{"compound": "CoBO3", "space_group": "R-3c", "system": "F-for-O substitution (FO), in equilibrium with the host's decomposition products", "method": "r2SCAN with HSE06 band edges", "formation energy with Fermi level at valence band top (charge +1) [eV]": -0.22, "formation energy with Fermi level at valence band top (charge 0) [eV]": 1.42}
{"compound": "CaCdAgIn", "space_group": "F-43m", "method": "optB86b-vdW", "calculated band gap [eV]": 0.00}
{"compound": "Nd2Zr3O8Cl2", "space_group": "Pbcn", "method": "r2SCAN+rVV10", "volume [Å³ per atom]": 15.9}
{"compound": "Nb8Rh23Ir", "space_group": "P4/mmm", "method": "r²SCAN", "formation energy [eV per atom]": -0.58}
{"compound": "TiP", "space_group": "P63/mmc", "system": "(0001) surface, ending in half a plane of P over Ti", "method": "r²SCAN", "tensile surface stress averaged over directions [N/m]": 0.5}
{"compound": "NbNiCo4", "space_group": "F-43m", "method": "HSEsol", "volume [Å³ per atom]": 11.9}
{"compound": "HfIr4Zn2Ga", "space_group": "P4/mmm", "method": "r²SCAN", "unscreened plasma energy of free electrons [eV]": 4.91, "least unscreened plasma energy over polarisations [eV]": 4.78, "lowest plasmon [eV]": 19.21, "sunlight absorbed by an opaque piece [%]": 48, "daylight through a 10 nm film [%]": 24, "width of hyperbolic range [eV]": 0.00}
{"compound": "monoclinic WO3", "space_group": "P21/c", "system": "-3% uniaxial strain along [100], other dimensions held", "method": "PET-OMat-S (machine-learned potential)", "lowest optical phonon at the zone centre (negative if imaginary) [cm⁻¹]": 34.48}
{"compound": "SrBiO2Br", "space_group": "Cmcm", "method": "r2SCAN shifted to the HSE06 gap", "refractive index at 589 nm (along a)": 2.10, "refractive index at 589 nm (along b)": 2.02, "refractive index at 589 nm (along c)": 2.14}
{"compound": "LiSrVF6(20-21) surface", "space_group": "P-31c", "method": "r²SCAN", "remark": "may be polar", "surface energy [J/m²]": 0.56}
{"compound": "GeNb2O6", "space_group": "R3m", "method": "r²SCAN", "mean phonon frequency (Ge) [cm-1]": 151, "mean phonon frequency (Nb) [cm-1]": 248, "mean phonon frequency (O) [cm-1]": 413}
{"compound": "NaTlSn2I6", "space_group": "R3", "method": "r2SCAN+rVV10", "nearest neighbours (Sn–I) [Å]": 3.08, "nearest neighbours (Na–I) [Å]": 3.19, "nearest neighbours (Tl–I) [Å]": 3.41}